| compound | symmetry | case | theory | lowest q = 0 optical phonon frequency ν_opt (minus sign if imaginary) [cm-1] |
|---|---|---|---|---|
| orthorhombic NbCr3 | Immm | - | MACE-MPA-0 (machine-learned potential) | 183.1 |
| trigonal ordered Mg0.25Hg0.75S | P3m1 | +6.75% shear strain between [1-100] and [0001] | MACE-MPA-0 (machine-learned potential) | 22.55 |